Task: estimate the HSE06 result for Ba_i (q = 0) in Ba4NiSbO8 in Cmmm, no. 65 (28-atom supercell, referenced to the pure elements) (remark: doubtful: it includes the strain energy of another functional's geometry).
Answer: E_form 0.16 eV

Q: What does r²SCAN give for RbK2In3O6 in P-3m1, no. 164?
A: The density is 5.64 g cm⁻³, the decomposition energy (negative if stable) is 0 meV/atom and the cohesive energy per atom is 4.01 eV atom⁻¹.

Q: What does r²SCAN give for SnF4 in I41/a, no. 88?
A: The mean on-site force constant Φii of Sn is 428 N/m and the mean on-site force constant Φii of F is 154 N/m.

Q: What does HSE06+BSE give for LuMoO4Cl in P-1, no. 2 (remark: doubtful)?
A: The binding energy E_bind of the lowest momentum-direct exciton is 1.046 eV and the n_BSE(589 nm) is 2.072.

Q: What does DD-r2SCANH with spin-orbit coupling give for K2MgGeTe4 in I-42m, no. 121?
A: The computed band gap is 1.56 eV.

Task: estimate the r²SCAN result for PuO(OH) in P21/m, no. 11.
Answer: splitting between the top valence band and the next same-spin band 0.07 eV

Task: estimate the r²SCAN result for Ni2P (10-10) in P-62m, no. 189 (without spin polarization).
Answer: workfunction 5.03 eV

Task: estimate the r²SCAN result for YMg14Ga in P-6m2, no. 187.
Answer: ωp 4.26 eV, Fermi-surface rms average of vF 5.95 ×10⁵ m/s, product of resistivity and mean free path 17.7 ×10⁻¹⁶ Ω m², lowest Drude plasma frequency 3.16 eV, largest principal value of ωp 4.71 eV and product of resistivity and electron mean free path along the most favourable axis 14.7 ×10⁻¹⁶ Ω m²

Task: estimate the r²SCAN result for YZnGe in P-6m2, no. 187.
Answer: 450 nm reflectance 42 %, 550 nm reflectance 48 %, 633 nm reflectance 52 % and 650 nm reflectance 51 %

Task: estimate the Boltzmann equation in r2SCAN result for Y2AuSe in R-3m, no. 166 (temperature: 300).
Answer: mean phonon Γ/ω at room temperature (r2SCAN BTE) 1.70 % and ratio of coherence conductivity κc to total lattice thermal conductivity κL at room temperature (BTE with the r2SCAN functional) 2.00 %

Q: What does r2SCAN+rVV10 give for Rb3InBi2 in Ibam?
A: The closest In–Bi contact distance is 3.00 Å and the closest Rb–Bi contact distance is 3.66 Å.

Task: estimate the r²SCAN result for Ti4WC5 in P63/mmc.
Answer: shear modulus G 212 GPa and elastic modulus 510 GPa

Q: What does r²SCAN give for CaMg4Si2 in P42/mnm?
A: The bare intraband plasma frequency ħω_p is 3.02 eV, the minimum unscreened ħω_p over polarizations is 2.69 eV, the lowest plasmon energy is 12.95 eV, the absorptance averaged over the solar spectrum in the opaque limit is 46 %, the luminous transmittance T_lum for a 10 nm thin film is 18 % and the hyperbolic window width is 0.00 eV.

Q: What does r2SCAN shifted to the HSE06 gap + SOC give for UB2O6 in C2/c, no. 15?
A: The refractive index in the long-wavelength limit is 1.75, the clamped-ion dielectric permittivity ε(∞) is 3.07, the optical constant n at 589 nm is 1.78, the static electronic birefringence is 0.098, the 589 nm birefringence is 0.095 and the Abbe number is 43.

Task: estimate the r²SCAN result for Lu2Zn17 in R-3m, no. 166.
Answer: elastic constant C11 182 GPa, elastic constant C12 60.8 GPa, elastic constant C13 51.6 GPa, elastic constant C33 190 GPa, elastic constant C44 59.3 GPa and elastic constant C14 -3.0 GPa

Task: estimate the r2SCAN+rVV10 with HSE06 band edges result for P-3m1 HfS2(0001) on P42/nmc HfO2(101).
Answer: valence band offset (film relative to the substrate) 0.834 eV and conduction band offset (film relative to the substrate) -3.62 eV

Q: What does r²SCAN give for Ba3Bi2CdO9 in P-3m1, no. 164?
A: The lightness in the CIE L*a*b* color space is 46, the CIELAB a* is 1, the b* value is 0.00 and the chroma in the CIE L*a*b* colour space is 1.

Task: estimate the r2SCAN+rVV10 result for Li2MgSnS4 in Pc, no. 7.
Answer: electron effective mass 0.47 m_0

Task: estimate the r²SCAN result for Y7Zn in P4/mmm, no. 123.
Answer: g(EF) 0.94 per eV per atom

Q: What does r2SCAN with HSE06 band edges give for Pd on C's site in C in Fd-3m?
A: The charge-state transition level (2+/+) referenced to the VBM is 1.19 eV, the charge-state transition level (2+/+) under the CBM is 4.11 eV, the charge-state transition level (+/0) referenced to the VBM is 2.47 eV, the charge-state transition level (+/0) under the CBM is 2.83 eV, the charge-state transition level (0/−) referenced to the VBM is 3.76 eV and the charge-state transition level (0/−) under the CBM is 1.54 eV.

Q: What does r²SCAN give for AgHg2BS4 (110) in Pmn21, no. 31 (BS-terminated, with S beneath)?
A: The computed surface bandgap Eg is 0.99 eV.

Q: What does r²SCAN give for CsRu2As2 in I4/mmm?
A: The EPC constant λ is 0.32, the proportion of the total e-ph coupling strength λ carried by the three lowest-lying branches is 29 %, the critical temperature for superconductivity is 0.00 K, the superconducting Tc from anisotropic theory is 0.13 K, the Sommerfeld constant γ including the electron-phonon factor (1 + λ) is 8.4 mJ/(K² mol of formula units) and the total density of states at EF (spin up + spin down) is 0.54 per eV per atom.

Task: estimate the MACE-MPA-0 (machine-learned potential) result for Hf2MoFe in Fm-3m, no. 225.
Answer: lowest optical phonon frequency at Γ (imaginary shown as negative) 113.4 cm⁻¹

Task: estimate the r2SCAN+rVV10 result for the iron(100)–1L α-In2Se3 (octahedral indium down) interface (remark: the sheet didn't stay whole).
Answer: ideal work of separation (unrelaxed) 4.13 J/m², vertical distance between the monolayer and the surface 1.69 Å, work function Φ of the contact 3.83 eV and vacuum level shift on adding the 2D layer 1.29 eV

Q: What does WC give for La3Ge in I4/mmm?
A: The computed band gap is 0.00 eV.

Task: estimate the r²SCAN result for YSi2 in P6/mmm, no. 191 (uniaxial strain ∥ [0001]: +1.6%) (remark: without LO-TO splitting).
Answer: highest Γ-point phonon frequency 411 cm⁻¹

Task: estimate the HSE06 + SOC result for Cd2P3Cl in C2/c.
Answer: undoped Seebeck coefficient at 900 K in the density-of-states scattering model -737 μV K⁻¹

Q: What does r2SCAN+U give for Tl2CoGeO6 in R3, no. 146?
A: The Ge quadrupolar coupling constant CQ (absolute value) is 2.22 MHz and the highest Ge NQR frequency is 0.370 MHz.

Q: What does PBEsol give for Ga2S2Te in I41md, no. 109?
A: The lowest optical phonon frequency at Γ (imaginary shown as negative) is 46.91 cm⁻¹, the average lattice thermal conductivity at room temperature is 2.952 W/(m K), the lattice thermal conductivity κ⊥ (normal to c) at room temperature is 2.915 W/(m K) and the average lattice thermal conductivity of the isotopically pure crystal at room temperature is 2.987 W/(m K).

Q: What does r2SCAN+rVV10 give for platinum(001) deposited on zircon-structured hafnium silicate (101) (remark: this method failed a lab check: a work of adhesion's change between two substrates)?
A: The ideal work of separation is 1.62 J/m², the adhesion energy Wad (capped at twice the metal's surface energy) is 1.62 J/m² and the Young–Dupré contact angle is 111 °.

Task: estimate the r2SCAN+rVV10 and r2SCAN result for ZrS3 in Cmcm, no. 63.
Answer: frequency of the strongest IR mode 242 cm⁻¹, highest infrared intensity among the vibrational modes 682 km/mol, total integrated IR intensity 1030 km/mol and highest polar longitudinal optical phonon frequency 533 cm⁻¹

Task: estimate the r2SCAN+rVV10 result for C14H16N2O4 in Pc.
Answer: ⟨q_Bader⟩(C) 0.38 e, ⟨q_Bader⟩(H) 0.15 e, ⟨q_Bader⟩(O) -1.25 e and ⟨q_Bader⟩(N) -1.33 e